When BaPtO3 (Cmcm) is calculated with PBEsol, the unit-cell volume (20 atoms) is 269.1 Å³. We ran r2SCANh on RuSn₇O₁₆ (C2, #5) and found that its volume of the conventional unit cell is 556.8 Å³, its number of atoms in the cell is 48 and its volume per atom is 11.60 Å³. When ZrHf₂TeS₄Se (Cm, #8) is calculated with r2SCAN+D3(BJ), the unit cell volume is 446.5 Å³ and the number of formula units Z is 2. We ran PBE on Nb₄AsP₃ (C2, #5) and found that its volume of the conventional unit cell (16 atoms) is 262.9 Å³. When Rh₃Ni₃MgP₄ (P6̄m2, #187) is calculated with r2SCAN, the conventional cell volume (11 atoms) is 140.4 Å³. When PdCo₆Cu (Amm2, #38) is calculated with PBEsol, the volume of the conventional unit cell is 178.0 Å³ and the number of formula units Z is 2. When CdSmCsSe₃ (Cmcm, #63) is calculated with BEEF-vdW, the unit cell volume (24 atoms) is 824.4 Å³. We ran r2SCAN on AgCu₇ (Pmmm, #47) and found that its volume of the conventional unit cell is 97.76 Å³ and its number of atoms in the cell is 8. When Lu₅N₄ (R3̄m, #166) is calculated with r2SCAN+D3(BJ), the conventional cell volume (hexagonal axes, 27 atoms) is 400.8 Å³. When La2HfO4 (P63/mmc) is calculated with r2SCAN, the unit-cell volume is 223.2 Å³ and the number of formula units Z is 2. When GeZrSnO₆ (Cm, #8) is calculated with SevenNet-0+D3(BJ) (machine-learned potential), the conventional cell volume is 222.8 Å³ and the number of atoms in the cell is 18. We ran HSE06 on VZrAs (I4/mmm, #139) and found that its cell volume (Z = 4) is 196.7 Å³. When ZrNI (Pmmn, #59) is calculated with PBE, the unit cell volume (Z = 2) is 164.6 Å³. When RuYGeSi₂ (Fmm2, #42) is calculated with PBEsol, the cell volume V is 345.6 Å³, the number of formula units Z is 4 and the volume per atom is 17.28 Å³. We ran r2SCAN on CrFeRu2 (Amm2) and found that its cell volume is 103.5 Å³ and its number of atoms in the cell is 8. When CdHg2Se3 (Cmc21) is calculated with LDA, the conventional cell volume (24 atoms) is 664.1 Å³. When Al₂ZnZr (P4/mmm, #123) is calculated with SCAN, the volume of the conventional unit cell is 66.17 Å³ and the number of formula units Z is 1. When Al3PAs2 (I-4m2) is calculated with PET-OMat-S (machine-learned potential), the unit-cell volume (12 atoms) is 271.3 Å³. When CaGeO₃ perovskite (Pnma, #62) is calculated with r2SCAN, the volume of the conventional unit cell is 207.8 Å³, the number of formula units Z is 4 and the volume per atom is 10.39 Å³. We ran r2SCAN on TiTa2Nb (P4/mmm) and found that its cell volume (Z = 1) is 71.12 Å³. When TiRhAl2 (P4mm) is calculated with PBEsol, the cell volume V (Z = 1) is 58.46 Å³ and the volume per atom is 14.62 Å³. We ran r2SCAN on Rh₃CoMg₄Si₂ (Amm2, #38) and found that its unit cell volume (Z = 2) is 309.3 Å³. We ran RPBE on Th₃Si₂ (P4/mbm, #127) and found that its cell volume V (Z = 2) is 260.4 Å³ and its volume per atom is 26.04 Å³. When Fe₂TlNa₃O₆ (C2/m, #12) is calculated with r2SCAN+U, the unit cell volume (24 atoms) is 277.9 Å³ and the volume per atom is 11.58 Å³.